At the r²SCAN level, NbTiSe<sub>2</sub> in P-3m1 shows a magnetic moment of 0.00 μB per formula unit.

According to GGA-PBEsol, IrCo<sub>3</sub>Mo<sub>12</sub> in Fm-3 (remark: another spin order may be lower) has a magnetic moment of 4.34 μB per formula unit.